At the r2SCAN+rVV10 level, trigonal CsCaNpCl₆ (P3̄1c) shows a magnetic moment per atom of 0.44 Bohr magnetons per atom.

According to DFT (r2SCAN), La₂Ti₂O₇ pyrochlore has a magnetic moment per atom of 0.00 Bohr magnetons per atom.

According to hybrid DFT (HSE06), a (1 1 0)-oriented surface of tetragonal MnCo₃Al₄ (P4/mmm) (d_slab = 4.0 Å) has a magnetic moment per atom of 1.12 Bohr magnetons per atom.

At the r2SCANh level, monoclinic Ta₂V₄O₉ (C2/c) shows a magnetic moment per atom of 0.00 Bohr magnetons per atom.